Simulation summary

Ta2NbSe2S4 [Cm, #8] | optB88-vdW | cell volume 374.8 Å³ | number of atoms in the cell 18
hexagonal WO3 [P6/mmm] | PET-OMat-S (machine-learned potential) | cell volume 187.9 Å³ | number of formula units Z 3
VRuGa [I4mm, #107] | AM05 | cell volume 79.61 Å³ | number of atoms in the cell 6 | volume per atom 13.27 Å³
Sr2BeN2 [I4/mmm, #139] | r2SCAN+D4 | cell volume (Z = 2) 170.9 Å³
Sc2PbSnO6 [Pmm2, #25] | PBE | cell volume 168.5 Å³ | number of atoms in the cell 10
β-Mg3As2 [P-3m1, #164] | PET-OMat-S (machine-learned potential) | cell volume (5 atoms) 107.8 Å³
Li3NiFeSc3O8 [C2, #5] | r2SCAN+U | cell volume 316.2 Å³ | number of formula units Z 2
CsCuHfSe3 [Cmcm, #63] | HSEsol | cell volume 618.2 Å³ | number of atoms in the cell 24
LiIn2BiSe2 [I-4m2] | PBEsol | cell volume (Z = 2) 352.7 Å³
TaCoSi [P4/nmm, #129] | r2SCAN | cell volume 91.70 Å³ | number of formula units Z 2
Ba3As2O [P4mm, #99] | r2SCAN+rVV10 | cell volume (6 atoms) 179.8 Å³
Ni2B [I4/mcm, #140] | r2SCAN+rVV10 | cell volume (12 atoms) 101.6 Å³
Hg2Ag3 [C2/m] | vdW-DF-cx | cell volume 177.3 Å³ | number of formula units Z 2
Ag5In3Sb4 [Pmm2, #25] | PBEsol | cell volume (12 atoms) 272.7 Å³
ScInAl2O6 [R3, #146] | LDA | cell volume (hexagonal axes, Z = 3) 291.3 Å³
Mg2Rh [P-3m1, #164] | PBEsol | cell volume (6 atoms) 97.06 Å³